Simulation summary

Calculations on Na2(NO3)I (R32) with the Bethe-Salpeter equation for an X-ray absorption spectrum (on r2SCAN's bands) yield a BSE absorption cross-section at the first O K-edge peak of 2.444 Mb.